r2SCAN meta-GGA predicts that GeLiOsTa (F4̄3m) has a ΔHf of -0.39 eV/atom.